Calculated properties

r²SCAN+rVV10 with HSE06 band edges predicts that a Zn monovacancy in ordered Mg0.25Cd0.25Zn0.5Te (space group I-42m) (remark: further charges may be stable) has an E(+2/0) - E_VBM of 0.05 eV, an E_CBM - E(+2/0) of 2.19 eV, an E(−1/−2) - E_VBM of 0.86 eV and an E_CBM - E(−1/−2) of 1.38 eV. r²SCAN+U shifted to the HSE06 gap gives CoGe(BO3)2 (space group R-3) a long-wavelength refractive index of 1.82, an electronic contribution to the dielectric constant of 3.31, an index of refraction n for 589 nm light of 1.84, a birefringence in the long-wavelength limit of 0.078, an optical birefringence at 589 nm of 0.081 and an Abbe value of 59. HSE gives YSc2InN4 (space group Cm) a computed smallest valence-to-conduction band gap at the same k-point of 2.426 eV. r²SCAN predicts that Mg2Pt3In2 (space group R-3m) has a magnitude of the In quadrupole coupling constant of 249 MHz and a highest-frequency In NQR line of 41.4 MHz. r²SCAN predicts that ZnTeO4 (space group C2/c) (at a temperature of 300 K) has a phonon frequency at 50% of cumulative κ_lat (grain size 100 nm) of 72 cm⁻¹ and a phonon frequency at 90% of cumulative κ_lat (grain size 100 nm) of 231 cm⁻¹. PET-OMat-S (machine-learned potential) gives LuRuSn (space group P4/nmm) (remark: without LO-TO splitting) a highest Γ-point phonon frequency of 203 cm⁻¹. r²SCAN+rVV10 with HSE06 band edges predicts that a film of tetragonal Nb4O5(100) on cubic CaS(100) (remark: this method failed a lab check: a barrier's change between two metals on one substrate) has an n-type Schottky barrier of 0.504 eV and a p-type Schottky barrier of 2.89 eV. r²SCAN gives LiPF6 (space group R-3) a first moment of the normalized lithium partial phonon density of states of 303 cm⁻¹, a first moment of the normalized phosphorus partial phonon density of states of 627 cm⁻¹ and a first moment of the normalized fluorine partial phonon density of states of 394 cm⁻¹.